formula & symmetry & functional & result \\
\hline
LaNbO$_6$Te & No. 2 & r2SCAN & Fröhlich polaron coupling constant for holes 6.37; mean longitudinal optical phonon energy 63 meV \\
Al2SbP & P-4m2 & r²SCAN+rVV10 and r²SCAN & Fröhlich polaron coupling constant for holes 0.205; hole-polaron binding energy E$_b$ 11 meV; hole-polaron mass m$_{pol}$ 0.35 m0; mean longitudinal optical phonon energy 52 meV \\